DFT results

Formula  Symmetry  System  Theory  Result
Al<sub>2</sub>CS  I-42d  temperature: 300  Boltzmann equation in r2SCAN  orientationally averaged κ<sub>lat</sub> at 300 K from r2SCAN 64.6 W/(m·K); lowest principal lattice thermal conductivity at 300 K from the phonon Boltzmann equation with r2SCAN force constants 62.16 W/(m·K); κ<sub>L</sub>,max/κ<sub>L</sub>,min at 300 K (r2SCAN, BTE) 1.12; average frequency-normalised phonon linewidth at 300 K (Boltzmann transport, r2SCAN) 0.29 %; coherence fraction κ<sub>C</sub>/(κ<sub>P</sub> + κ<sub>C</sub>) at 300 K from r2SCAN BTE calculations 0.40 %
Ca<sub>3</sub>SnTe<sub>4</sub>  R-3m  temperature: 300  Boltzmann equation in r2SCAN  orientationally averaged κ<sub>lat</sub> at 300 K from r2SCAN 2.08 W/(m·K); lowest principal lattice thermal conductivity at 300 K from the phonon Boltzmann equation with r2SCAN force constants 1.99 W/(m·K); κ<sub>L</sub>,max/κ<sub>L</sub>,min at 300 K (r2SCAN, BTE) 1.07; mean relative phonon linewidth at 300 K (r2SCAN) 2.6 %; coherence fraction κ<sub>C</sub>/(κ<sub>P</sub> + κ<sub>C</sub>) at 300 K from r2SCAN BTE calculations 10.98 %